{"formula": "ordered HgGe0.5Si0.5As2", "sg": "I-4, No. 82", "case": "+2% uniaxial strain along [001]", "xc": "B1WC", "cell volume per atom [Å³/atom]": 24.2}
{"formula": "Mg14ZrGa", "sg": "Amm2, No. 38", "xc": "r2SCAN meta-GGA", "Zr 4d PDOS per atom integrated over occupied states": 3.8, "normalized first moment of the occupied Zr 4d projected density of states about E_F [eV]": -1.27, "Ga 4s PDOS per atom integrated over occupied states": 1.6, "normalized first moment of the occupied Ga 4s projected density of states about E_F [eV]": -6.23, "Ga 4p PDOS per atom integrated over occupied states": 3.4, "normalized first moment of the occupied Ga 4p projected density of states about E_F [eV]": -2.50}
{"formula": "cubic NbN(100)/trigonal Ni2In3(01-11) interface", "xc": "r²SCAN+rVV10", "interfacial work of separation [J/m²]": 1.61, "minimum interfacial distance [angstrom]": 1.96, "work function difference (NbN minus Ni2In3) [eV]": -1.09}
{"formula": "Sr4Fe3RuO12(001)", "sg": "P4/mmm, No. 123", "case": "top layer Sr2O2, then FeRuO4", "xc": "r2SCAN meta-GGA", "workfunction [eV]": 2.73}
{"formula": "Rb3Cu2CoF9", "sg": "C2, No. 5", "xc": "r²SCAN+U", "average Rb Bader charge [e]": 0.90, "average Cu Bader charge [e]": 1.43, "average Co Bader charge [e]": 1.55, "average F Bader charge [e]": -0.79}
{"formula": "MgFeSn2O6", "sg": "R3, No. 146", "xc": "SevenNet-l3i5 (machine-learned potential)", "remark": "without LO-TO splitting", "maximum zone-center phonon frequency (no LO-TO splitting) [cm-1]": 576}
{"formula": "MoAl4(001)", "sg": "Cm, No. 8", "case": "top layer 2 Al, then Al", "xc": "r2SCAN meta-GGA", "workfunction [eV]": 4.18}
{"formula": "MgCuP", "sg": "Pnma, No. 62", "xc": "r2SCAN meta-GGA", "Cu 3d PDOS per atom integrated over occupied states": 9.8, "occupied Cu 3d band centre relative to the VBM [eV]": -3.73, "P 3p PDOS per atom integrated over occupied states": 4.8, "occupied P 3p band centre relative to the VBM [eV]": -4.16}
{"formula": "La2OsO5", "sg": "I4/m, No. 87", "xc": "DFT (PBEsol)", "mass per unit volume [g/cm3]": 7.71}
{"formula": "pirquitasite (silver zinc tin sulfide)", "sg": "I-4, No. 82", "case": "Sb_Sn, in the growth that favours it most", "xc": "r²SCAN with HSE06 band edges", "formation energy in the +1 charge state with the Fermi level at the valence band maximum [eV]": -0.19, "formation energy in the 0 charge state with the Fermi level at the valence band maximum [eV]": 0.83, "formation energy in the -1 charge state with the Fermi level at the valence band maximum [eV]": 2.29}
{"formula": "HfPd9Sn2", "sg": "P4/mmm", "xc": "DFT-LDA", "cell volume per atom [Å³/atom]": 15.2}
{"formula": "Sr3Sn2O7", "sg": "Cmcm", "case": "Ag substituting for Sr (8-fold site), 1 in 6", "xc": "r²SCAN+rVV10", "calculated largest gap near E_F [eV]": 1.971, "calculated energy gap between occupied and unoccupied states [eV]": 0.000}
{"formula": "aluminium oxide", "sg": "Pbca, No. 61", "case": "at 600 K", "xc": "r2SCAN meta-GGA", "upper cut-off frequency enclosing 50% of the integrated spectral thermal conductivity κ(ω) [cm-1]": 152, "upper cut-off frequency enclosing 90% of the integrated spectral thermal conductivity κ(ω) [cm-1]": 404}
{"formula": "Zr6Ni20P13", "sg": "P-6", "xc": "r2SCAN meta-GGA", "formation energy from the elements [eV per atom]": -0.94}
{"formula": "hexagonal boron nitride", "case": "B_N", "xc": "HSE06 hybrid DFT", "remark": "B_N(+1) may not be converged; shallow levels aren't counted", "highest stable q [e]": 1}
{"formula": "Cu5Zn2Ga2(31-2)", "sg": "C2/m, No. 12", "case": "top layer Cu5Zn2Ga2, then Cu5Zn2Ga2", "xc": "r2SCAN meta-GGA", "workfunction [eV]": 4.74}
{"formula": "zircon-type hafnium orthosilicate", "case": "V_Hf-Si_Hf complex", "xc": "PBE0", "remark": "the host may rearrange around Si_Hf–v_Hf(+3); the host may rearrange around v_Hf(+2)", "E_bind for Si_Hf¹⁺ + V_Hf²⁺ -> (Si_Hf–V_Hf)³⁺ (positive = bound) [eV]": 1.72}
{"formula": "Al4P2AsSb", "sg": "Amm2", "case": "+1.5% biaxial strain in the (001) plane", "xc": "N12", "cell volume per atom [Å³/atom]": 22.7}
{"formula": "B2 ScPd", "xc": "r2SCAN meta-GGA", "highest phonon energy ħω_max [meV]": 34}
{"formula": "Mn2C", "sg": "P63/mmc, No. 194", "xc": "HISS", "calculated E_gap [eV]": 0.00}
{"formula": "barium zincate(10-10)", "sg": "P3121, No. 152", "xc": "r2SCAN meta-GGA", "surface energy per unit area [J/m²]": 0.98}
{"formula": "YSc2GaO", "sg": "Cmcm, No. 63", "xc": "r²SCAN+rVV10", "calculated E_gap [eV]": 0.00}
{"formula": "LaAu2O4", "sg": "C2/c, No. 15", "case": "at 600 K", "xc": "r2SCAN meta-GGA", "upper cut-off frequency enclosing 50% of the integrated spectral thermal conductivity κ(ω) [cm-1]": 50, "upper cut-off frequency enclosing 90% of the integrated spectral thermal conductivity κ(ω) [cm-1]": 111}
{"formula": "Pb4MgS3Se2", "sg": "I4mm", "xc": "HSE06 hybrid DFT", "a [angstrom]": 4.207, "lattice parameter c [angstrom]": 29.71, "mass per unit volume [g/cm3]": 6.994, "shortest Pb nearest-neighbour distance [angstrom]": 2.802, "longest Pb–neighbour distance in the first coordination sphere [angstrom]": 3.392}
{"formula": "Nb3PTe3", "sg": "P63/m, No. 176", "xc": "r2SCAN meta-GGA", "average Bader volume of Nb [Å3]": 15.1, "average Bader volume of P [Å3]": 20.2, "average Bader volume of Te [Å3]": 32.1}
{"formula": "ErWB4(110)", "sg": "Cmmm, No. 65", "xc": "r2SCAN meta-GGA", "workfunction [eV]": 4.51}
{"formula": "ZnAlB", "sg": "P-3m1, No. 164", "xc": "r2SCAN meta-GGA", "ħω_p [eV]": 7.45, "Fermi velocity v_F (rms) [×10⁵ m/s]": 11.5, "interconnect figure of merit ρλ [×10⁻¹⁶ Ω m²]": 11.0, "lowest plasma frequency ω_p [eV]": 5.02, "maximum plasma energy ħω_p [eV]": 8.41, "resistivity × MFP along the best axis [×10⁻¹⁶ Ω m²]": 9.19}
{"formula": "half-Heusler TiNiPb", "xc": "r2SCAN meta-GGA", "bulk modulus B_0 [GPa]": 125}
{"formula": "Cs3Sb2Br3Cl6", "sg": "P-3m1", "xc": "r²SCAN+rVV10", "m_h (∥ ab) [m0]": 1.3, "effective mass of holes in the c direction [m0]": 0.52}
{"formula": "Cs2RhO3", "sg": "Cmcm", "xc": "HSE06 hybrid DFT", "maximum absolute site-projected moment within Rh spheres [μB]": 0.44, "maximum absolute site-projected moment within O spheres [μB]": 0.20}
{"formula": "BaScCuTe3", "sg": "Cmcm, No. 63", "xc": "r2SCAN meta-GGA", "a [angstrom]": 4.341, "b lattice parameter [angstrom]": 14.80, "lattice parameter c [angstrom]": 11.05}
{"formula": "Mn10Ge3Si3", "sg": "P-62m", "xc": "r2SCAN meta-GGA", "remark": "metallic, and in good metals electrons carry most of the heat", "Pugh's ratio B/G": 1.70, "longitudinal wave velocity [km/s]": 5.90, "transverse elastic wave velocity v_t [km/s]": 3.39, "Debye velocity [km/s]": 3.76, "Θ_D [K]": 473, "minimal lattice thermal conductivity (k_min) [W/m-K]": 1.3}